## RhAu3Zn6 (P21/m)
DFT-r2SCAN results
number of 4d electrons per rhodium atom in filled states: 8.9
DOS-weighted average of E − E_F over occupied Rh 4d states: -2.41 eV
number of 5d electrons per gold atom in filled states: 9.8
DOS-weighted average of E − E_F over occupied Au 5d states: -5.22 eV
number of 3d electrons per zinc atom in filled states: 10
DOS-weighted average of E − E_F over occupied Zn 3d states: -7.78 eV

## YTiGe (I4/mmm)
DFT-r2SCAN results
d_NN(Ti–Ge): 2.77 Å
d_NN(Y–Ge): 2.98 Å

## Ru3Ga2Ge (Cmmm)
DFT-r2SCAN results
electric field gradient (EFG) V_zz at gallium nuclei: 0.92 ×10²¹ V/m²
asymmetry parameter η of the Ga EFG tensor: 0.35
magnitude of the Ga quadrupole coupling constant: 3.79 MHz
highest Ga NQR frequency: 1.93 MHz
electric field gradient (EFG) V_zz at germanium nuclei: -2.46 ×10²¹ V/m²
asymmetry parameter η of the Ge EFG tensor: 0.15

## RbTaO3 (R-3), at the lattice parameters of KTaO3
DFT-HSE06 results
theoretical minimum direct band gap: 6.160 eV

## LaFeGe2O7 (P21/c)
r2SCAN+U results
m*_DOS (electrons): 26 mₑ
effective conduction band density of states (300 K): 3.3e+21 cm^-3
energy separation to the next conduction band of the same spin: 0.00 eV
hole effective mass: 17 mₑ
m*_DOS,h: 15 mₑ
effective density of states at the valence band edge at 300 K: 1.5e+21 cm^-3

## Mg6W3O14N (P1), distant dopant pair
DFT-r2SCAN results
theoretical largest energy gap near the Fermi level: 1.705 eV
theoretical energy separation between the highest filled and lowest empty states: 1.705 eV

## C7H16N2O9 (P21212)
r2SCAN+rVV10 results
average atomic basin volume of carbon from Bader analysis: 6.3 Å³
average atomic basin volume of hydrogen from Bader analysis: 3.6 Å³
average atomic basin volume of oxygen from Bader analysis: 17.0 Å³
average atomic basin volume of nitrogen from Bader analysis: 13.0 Å³

## Ba3InAl2O8 (C2/m)
DFT-r2SCAN results
electric field gradient (EFG) V_zz at indium nuclei: 5.27 ×10²¹ V/m²
asymmetry parameter η of the In EFG tensor: 0.67
magnitude of the In quadrupole coupling constant: 98.3 MHz
highest In NQR frequency: 15.8 MHz
electric field gradient (EFG) V_zz at aluminum nuclei: -0.72 ×10²¹ V/m²
asymmetry parameter η of the Al EFG tensor: 0.15

## Ca6Sn2NF (Fm-3m)
perturbation theory (r2SCAN) results
clamped-ion permittivity ε_∞ used for AMSET transport calculations: 14.4

## Mo2O3 (R-3c), (0001) face, on: anion, u: Mo 0
r2SCAN+U with 0 eV on Mo results
adsorption energy of atomic hydrogen on a surface anion: 0.92 eV

## Ti4Nb2N7 (P-4m2)
DFT-r2SCAN results
magnetization M: 0.00 μB/atom

## Sm2(CN2)3 (C2/m), calculated at 600 K
DFT-r2SCAN results
phonon frequency below which 50% of the heat is carried: 66 cm^-1